First-principles data

When LiNO3 (R-3c) is calculated with r2SCAN+rVV10, the net magnetic moment is 0.00 μB per formula unit.

When TiAgCl₆ (P-1) is calculated with GGA-PBEsol (remark: other calculations of this phase find no net moment), the net magnetic moment is 0.98 μB per formula unit.

When Tm₂AlC (P6₃/mmc) is calculated with r²SCAN (remark: 4f moments left out; the magnetic order is undecided), the net magnetic moment is 0.21 μB per formula unit.

When CsBiSiS₄ (P2₁/c) is calculated with r2SCAN+rVV10, the net magnetic moment is 0.00 μB per formula unit.

We ran r²SCAN on CaV₄CoInSi (Cmcm) and found that its net magnetic moment is 0.33 μB per formula unit.

When LaPd2Ge (Pnma) is calculated with r2SCAN+rVV10, the net magnetic moment is 0.00 μB per formula unit.

When Fe₂Co₄Pd₃Pt₃ (Cm) is calculated with GGA-PBEsol (remark: another spin order may be lower), the net magnetic moment is 14.65 μB per formula unit.

We ran r²SCAN on V₁₄WCr (Cmmm) and found that its net magnetic moment is 0.00 μB per formula unit.